Simulation summary

Formula & Symmetry & System & Theory & Remark & Result \\
\hline
monoclinic ZrO$_2$ & P2$_1$/c, #14 & H$_{\mathrm{i}}$-Nb$_{\mathrm{Zr}}$ complex & PBE0 & - & (+2/+1) level relative to the valence band maximum 3.97 eV; (+1/0) level relative to the valence band maximum 4.02 eV; (0/-1) level relative to the valence band maximum 4.58 eV; (-1/-2) level relative to the valence band maximum 5.15 eV \\
Ca-Y compound CaY & P4/nmm, #129 & - & r²SCAN & - & density ρ 2.82 g/cc \\
VMo2 & I4/mmm & (001) surface, 4.6 Å film & r²SCAN & - & net spin moment 0.62 Bohr magnetons per atom \\
Ce$_8$Re$_{13}$B$_{12}$ (cerium rhenium boride) & R-3m, #166 & - & r²SCAN & - & single-crystal elastic constant C11 366 GPa; single-crystal elastic constant C12 139 GPa; single-crystal elastic constant C13 172 GPa; single-crystal elastic constant C33 315 GPa; single-crystal elastic constant C44 70.6 GPa; single-crystal elastic constant C14 3.5 GPa \\
orthorhombic Ta$_3$N$_5$ & - & - & r2SCAN shifted to the HSE06 gap & - & calculated absorption edge offset above E$_g$ 0.22 eV; direct absorption onset at α = 10 μm⁻¹ 3.08 eV; α at 589 nm (direct transitions only) 0.00 per μm; ideal solar cell efficiency for a 0.5 μm thick absorber with direct absorption only 11.5 % \\
tetragonal TiAlN2(001) [rock salt (100)] on a rhombohedral LiCoO2(10-14) substrate & - & - & r2SCAN+rVV10 & this method failed a lab check: work of separation & work of separation per unit area 3.79 J m⁻² \\
Ti-Ta-Fe-Co compound TiTaFeCo & F-43m, #216 & - & EAM (force field) & - & lowest optical phonon frequency at Γ (imaginary shown as negative) 178.6 cm⁻¹ \\
RbH3Te & Pnnm & - & r2SCAN shifted to the HSE06 gap & - & a-axis refractive index at 589 nm 2.77; index of refraction along b at a wavelength of 589 nm 1.95; real part of the refractive index for E ∥ c at 589 nm 1.90 \\